Calculated properties

We ran PET-OMat-S (machine-learned potential) on KZrCl3 [P63/mmc, hexagonal] and found that its lowest ω_opt(Γ) (< 0 if imaginary) is -51.85 cm-1.
When GeS2 (germanium disulfide) [I-42d, tetragonal] (biaxial ε∥ = -1.5%, (001) plane) is calculated with DFT (LDA) (remark: doubtful: it relaxed to a cell whose proportions differ from the given one's by over 8%), the lowest ω_opt(Γ) (< 0 if imaginary) is 96.56 cm-1.
When Ta3In [P4/mmm, tetragonal] (+2.4% biaxial strain in (100), no Poisson relaxation) is calculated with hybrid DFT (HSE06), the lowest ω_opt(Γ) (< 0 if imaginary) is 101.4 cm-1.
When Zn4Cu2Ga [I4/mmm, tetragonal] is calculated with PET-OMat-S (machine-learned potential), the lowest ω_opt(Γ) (< 0 if imaginary) is -59.08 cm-1.
We ran DFT (PBEsol) on MgHgSe2 [P3m1, trigonal] and found that its lowest ω_opt(Γ) (< 0 if imaginary) is 19.84 cm-1.
When YCo2NiB [P4/mmm] (on the lattice of YRh2NiB) is calculated with HISS (remark: doubtful), the lowest ω_opt(Γ) (< 0 if imaginary) is 56.93 cm-1.
We ran DFT (LDA) on Cd3SnSe4 [I-42m] and found that its lowest ω_opt(Γ) (< 0 if imaginary) is 25.74 cm-1.
We ran hybrid DFT (HSE06) on Li2O [Fm-3m] and found that its lowest ω_opt(Γ) (< 0 if imaginary) is 452.0 cm-1.
When Sr2Fe3O5 [Cmmm, orthorhombic] is calculated with DFT (r2SCAN), the lowest ω_opt(Γ) (< 0 if imaginary) is 61.99 cm-1.
When Hf2Ti2CN2 [Imm2] is calculated with MACE-MPA-0 (machine-learned potential), the lowest ω_opt(Γ) (< 0 if imaginary) is 118.5 cm-1.
When Cu2Ga2Se3Te [C2] is calculated with SevenNet-l3i5 (machine-learned potential), the lowest ω_opt(Γ) (< 0 if imaginary) is 58.32 cm-1.
When Y4FeRuNi2 [I4/mmm, tetragonal] is calculated with PET-OMat-S (machine-learned potential), the lowest ω_opt(Γ) (< 0 if imaginary) is 80.30 cm-1.